DFT results

SrPdSi(100) surface in P2<sub>1</sub>3, #198 by DFT-r2SCAN => surface energy 1.14 J/m²
Ca<sub>3</sub>HgO<sub>4</sub>(011) surface in Pmmn, #59 by r²SCAN+rVV10 => surface energy 0.57 J/m²